Simulation summary

| formula | symmetry | theory | result |
|---|---|---|---|
| SrSnS₂ | No. 11 | r2SCAN+D3(BJ)-ATM | cell volume V (Z = 2) 210.0 Å³; volume per atom 26.25 Å³ |
| C₁₀H₁₄Cu₂I₂N₄Se₂ | No. 14 | r2SCAN+rVV10 | cell volume V 795.6 Å³; number of formula units Z 2 |
| Sr₂ScNbO₆ | No. 123 | GGA-PBEsol | cell volume V (10 atoms) 131.8 Å³ |
| hexagonal perovskite Ba₅Ta₄O₁₅ | - | r²SCAN | cell volume V 345.1 Å³; number of atoms in the cell 24; volume per atom 14.38 Å³ |
| Al₃GaP₄ | No. 8 | PET-MAD-S 1.6 (machine-learned potential) | cell volume V 328.3 Å³; number of atoms in the cell 16; volume per atom 20.52 Å³ |
| MgLu₃O | No. 221 | r²SCAN | cell volume V (Z = 1) 103.3 Å³ |
| Hf₄S₂Se₅Te | No. 156 | r2SCAN+D3(BJ) | cell volume V (12 atoms) 299.8 Å³ |
| Zr₃Al | No. 223 | r²SCAN | cell volume V (Z = 2) 170.3 Å³ |
| Ag₂GaBSe₄ | No. 82 | LDA | cell volume V (16 atoms) 335.7 Å³ |
| B20 NiSi | P213 | GGA-PBEsol | cell volume V (8 atoms) 89.26 Å³ |
| In₂Al₂PSbAs₂ | No. 35 | HSE | cell volume V 420.7 Å³; number of formula units Z 2; volume per atom 26.30 Å³ |
| B1 magnesium selenide | - | vdW-DF3-opt1 | cell volume V 160.5 Å³; number of formula units Z 4 |
| MgZnSn₂O₆ | No. 146 | GGA-PBEsol | cell volume V (hexagonal axes) 342.1 Å³; number of formula units Z 3; volume per atom 11.40 Å³ |
| NaAgBaFeV₂O₈ | No. 156 | r²SCAN | cell volume V 181.0 Å³; number of atoms in the cell 14; volume per atom 12.93 Å³ |
| zinc metagermanate (ZnGeO₃) | No. 155 | HSEsol | cell volume V (hexagonal axes, 30 atoms) 285.8 Å³ |
| rock-salt indium monotelluride | - | GGA-PBE | cell volume V 248.5 Å³; number of formula units Z 4 |
| cubic Laves phase ZrV₂ | - | GGA-PBE | cell volume V 398.4 Å³; number of formula units Z 8 |
| Ca5Ge2P6 | Pbam | r²SCAN | cell volume V 581.6 Å³; number of formula units Z 2 |
| Nb₃S₂ | No. 139 | r2SCAN+D3(BJ) | cell volume V 168.4 Å³; number of formula units Z 2; volume per atom 16.84 Å³ |
| Si7C | I-42m | PET-OMat-S (machine-learned potential) | cell volume V (Z = 2) 277.8 Å³ |
| Sc₂Rh₄O₉ | No. 165 | r²SCAN | cell volume V 329.4 Å³; number of formula units Z 2 |
| Sc₄CS₃ | No. 65 | r2SCAN+rVV10 | cell volume V (16 atoms) 262.1 Å³; volume per atom 16.38 Å³ |
| Rh₃Ni₃Ag₂Al₈ | No. 123 | HSEsol | cell volume V 210.2 Å³; number of atoms in the cell 16 |
| Sc₄GaAs₅ | No. 44 | HISS+SOC | cell volume V 543.8 Å³; number of atoms in the cell 20 |